Formula & Space group & Method & Volume at 300 K with vibrations by r2SCAN [Å³ per atom] \\
\hline
Li$_{6}$BeO$_{4}$ & P4$_{2}$/nmc, no. 137 & r²SCAN, at 300 K with vibrations & 7.98 \\